{"compound": "Cs2Zn3N2S", "space_group": "P6/mmm", "method": "MACE-MPA-0 (machine-learned potential)", "unit cell volume [Å³]": 237.8, "number of atoms in the cell": 8}
{"compound": "ScHfCu2", "space_group": "Pm", "method": "DFT-PBEsol", "remark": "doubtful", "unit cell volume [Å³]": 66.20, "number of atoms in the cell": 4}
{"compound": "Cd4HgTe5", "space_group": "I-4", "method": "DFT-PBEsol", "unit cell volume [Å³]": 684.4, "number of atoms in the cell": 20}
{"compound": "AuCdSi8", "space_group": "Cmmm", "method": "PET-OMat-S (machine-learned potential)", "remark": "doubtful: it relaxed to a cell whose proportions differ from the given one's by over 8%", "unit cell volume [Å³]": 368.0, "number of formula units Z": 2}